Computed values

| Formula | Space group | Functional | Fröhlich polaron binding energy Ep (hole) [meV] | Electron Fröhlich polaron binding energy [meV] |
|---|---|---|---|---|
| GeInS₃ | P3̄1m, no. 162 | DFT-r2SCAN | 56 | 19 |
| CaIn₂O₄ (calcium indate) | Fd3̄m, no. 227 | DFT-r2SCAN | 292 | 88 |
| Ga3AlN4 | Pm | DFT-r2SCAN | 135 | 49 |